* In6AlP4As3 in R3m: MACE-MPA-0 (machine-learned potential) unit-cell volume (hexagonal axes) 1131 Å³, number of atoms in the cell 42